DFT results

Ca2Sn3O8 [No. 12] by r²SCAN -> ΔEf -2.3 eV/atom
magnesite (MgCO3) [R-3c] by LDA -> ΔEf -2.4 eV/atom [measured: formation enthalpy -1112.9 kJ/mol (298 K)]
H2InBr5 [P1] by optB88-vdW -> ΔEf -0.7 eV/atom
ordered Ta1.5Nb0.5S3 [No. 182] by r²SCAN -> ΔEf -1.3 eV/atom
K8NbPbAs5 [C2/c] by r²SCAN+rVV10 -> ΔEf -0.6 eV/atom
W3Cr [No. 225] by SevenNet-l3i5 (machine-learned potential) -> ΔEf 0.1 eV/atom
Bi8Ni8O23 [Pmc21] by r²SCAN+U -> ΔEf -1.2 eV/atom
ThPuBr6 [No. 148] by r²SCAN+rVV10 -> ΔEf -1.9 eV/atom
LaYTl2TeS3 [Pm] by PET-MAD-S 1.6 (machine-learned potential) -> ΔEf -1.6 eV/atom